Calculated properties

Within r2SCAN, the (111) surface of Pb4Sn2TaAsO13 (C2) is found to have a surface energy of 0.93 J/m2. A (001) slab of SrV4O9 (P4/n) (top layer Sr, then 4 O and 4 V) was studied in r2SCAN+U, where its surface energy equals 0.49 J/m2. Within r2SCAN, the (11-20) surface of Ba4IrCuZn2 (P-6m2) (8.9 Å film) is found to have a surface energy of 0.53 J/m2. Within r2SCAN, the (211) surface of SmAgAs2 (Pnma) is found to have a surface energy of 0.98 J/m2. A (103) slab of NdCu2Ge2 (I4/mmm) was studied in r2SCAN, where its surface energy equals 1.05 J/m2. A (110) slab of Zr2AgIn (P4/mmm) (d_slab = 8.8 Å) was studied in r2SCAN+rVV10, where its surface energy equals 1.70 J/m2. The (011) surface of Ca3Al2Si2 (Immm) (ending in half a plane of Ca over Ca and Si) was studied in r2SCAN, where its surface energy equals 0.99 J/m2. Within r2SCAN, a (1-10) slab of CsK4BaMg8Ga8(NO)F48·2H2O (P1) (remark: may be polar) is found to have a surface energy of 0.59 J/m2. Within r2SCAN, a (010) slab of Al5Sb3Te3 (Cm) is found to have a surface energy of 0.53 J/m2. Within r2SCAN+rVV10, a (110) slab of AgBr2 (P4/nmm) is found to have a surface energy of 0.15 J/m2. The (111) surface of Cu24Al7Sn (Pm-3m) was studied in r2SCAN, where its surface energy equals 1.39 J/m2. Within PET-MAD-S 1.6 (machine-learned potential), a (001) slab of Ta2Pd (P4/nmm) (d_slab = 9.3 Å) is found to have a surface energy of 3.10 J/m2. A (100) slab of B2F4 (P2_1/c) was studied in r2SCAN+rVV10, where its surface energy equals 0.14 J/m2. Within r2SCAN, a (10-14) slab of Ba2PI (R-3m) is found to have a surface energy of 0.32 J/m2. A (100) slab of Ba7SrTi8O24 (I4mm) was studied in r2SCAN, where its surface energy equals 1.20 J/m2. A (310) slab of spinel Y2CdSe4 (Fd-3m) was studied in r2SCAN+rVV10, where its surface energy equals 0.75 J/m2. A (132) slab of Zr6ZnIn5 (Cmmm) was studied in r2SCAN, where its surface energy equals 1.39 J/m2. Within r2SCAN, a (311) slab of spinel CuTi2S4 is found to have a surface energy of 0.68 J/m2. Within r2SCAN, a (10-14) slab of MnFe4Ga (P3m1) is found to have a surface energy of 2.13 J/m2. A (302) slab of Hf2ZrN4 (Pnma) was studied in r2SCAN, where its surface energy equals 1.90 J/m2. Within HSE06, the (001) surface of YNi4Sn6 (I-42m) (9.3 Å film) (remark: doubtful: it includes the strain energy of another functional's geometry) is found to have a surface energy of 0.72 J/m2. A (113) slab of VCr3Si8 (P4/mmm) was studied in r2SCAN, where its surface energy equals 2.17 J/m2. A (130) slab of AgSn2Sb3 (Immm) was studied in r2SCAN, where its surface energy equals 0.35 J/m2. A (211) slab of B2 LaAs was studied in r2SCAN+rVV10 (remark: perhaps lowered by a distortion), where its surface energy equals 0.77 J/m2. The (10-10) surface of K3NaBe2F8 (P-3m1) was studied in r2SCAN, where its surface energy equals 0.45 J/m2. Within r2SCAN, a (10-14) slab of NaY2F7 (R-3m) is found to have a surface energy of 0.54 J/m2. Within r2SCAN, the (001) surface of Hf2Nb2Fe4Ge3Si4 (Cmm2) (another cut) is found to have a surface energy of 1.51 J/m2. A (103) slab of Sc2Ge (Pnma) was studied in r2SCAN, where its surface energy equals 1.45 J/m2. A (20-21) slab of SrPd2Ag3 (P6/mmm) was studied in r2SCAN, where its surface energy equals 1.02 J/m2. Within r2SCAN+rVV10, a (103) slab of chalcopyrite MgGeAs2 is found to have a surface energy of 0.86 J/m2. A (111) slab of PbGe(PO4)2 (C2/c) (top layer 2 O, then Pb) was studied in r2SCAN, where its surface energy equals 0.71 J/m2. A (100) slab of U2B2O8(SeO3) (P-1) (same facet, different termination) was studied in r2SCAN+D4 (remark: perhaps lowered by a distortion), where its surface energy equals 0.16 J/m2.